Ca6Au2N3Cl (space group P-3m1) / r2SCAN / heat of formation: -1.21 eV per atom
Ca3ZnAl3Ge2 (space group P-62m) / BEEF-vdW (remark: doubtful: it includes the strain energy of another functional's geometry) / heat of formation: -0.43 eV per atom
InGa2PAs2 (space group Imm2) / LDA / heat of formation: -0.29 eV per atom
Cu2NiSiO5 (space group C2/m) / r2SCAN+U / heat of formation: -1.65 eV per atom
Ca2AlF7 (space group Pnma) / r2SCAN / heat of formation: -4.09 eV per atom
HfZrTaSe6 (space group P3m1) / r2SCAN+rVV10 (remark: doubtful: it includes the strain energy of another functional's geometry) / heat of formation: -1.32 eV per atom
TiNb2C3 (space group P-3m1) / r2SCAN / heat of formation: -0.77 eV per atom
Mg27Te16Se7S4 (space group F-43m) / r2SCAN+rVV10 / heat of formation: -1.17 eV per atom
LaPd6Al12 (space group R-3m) / r2SCAN / heat of formation: -0.65 eV per atom
RhPdSn (space group P63/mmc) / r2SCAN / heat of formation: -0.44 eV per atom
Zr3TiO (space group Pm-3m) / WC / heat of formation: -1.17 eV per atom
Y5SnSe4 (space group I4/m) / r2SCAN+rVV10 / heat of formation: -1.84 eV per atom
AuGaHfO3 (space group P21/c) / r2SCAN / heat of formation: -2.44 eV per atom
Ru3RhAl4 (space group Cmmm) / PET-OMat-S (machine-learned potential) / heat of formation: -0.76 eV per atom
SrTaIr2Al (space group I-4m2) / PBEsol / heat of formation: -0.54 eV per atom
SiTiN2O (space group I4mm) / RPA@r2SCAN / heat of formation: -1.57 eV per atom
Cs2AgLaBr6 (space group Fm-3m) / r2SCAN+rVV10 / heat of formation: -1.83 eV per atom
MnSnGeO6 (space group Pna21) / r2SCAN+U / heat of formation: -1.87 eV per atom
MnV2Se2S2 (space group C2/m) / r2SCAN / heat of formation: -1.07 eV per atom
TeS (space group C2) / r2SCAN+D3(BJ)-ATM+SOC / heat of formation: -0.01 eV per atom
Rb2AuF (space group R-3m) / SCAN / heat of formation: -1.56 eV per atom
MnCoNi2 (space group P4/mmm) / WC (remark: doubtful: it includes the strain energy of another functional's geometry) / heat of formation: -0.02 eV per atom
wurtzite-stannite Ag2HgSnSe4 / r2SCAN+rVV10 / heat of formation: -0.26 eV per atom
Ba3PSb (space group Pmmn) / PET-OMAD-S (machine-learned potential) / heat of formation: -1.02 eV per atom